According to PBEsol, SnInAu₅Co [Pm] has an average bond length from Sn to its 12 closest atoms of 2.920 Å.